Simulation summary

Ir$_4$Sr$_3$Zn$_8$ (#139) was studied in DFT-PBE, where its cell volume V (Z = 2) equals 607.5 Å³. Within Vashishta (force field), 24R-CSi is found to have a volume of the unit cell (hexagonal axes) of 495.4 Å³ and a number of formula units Z of 24.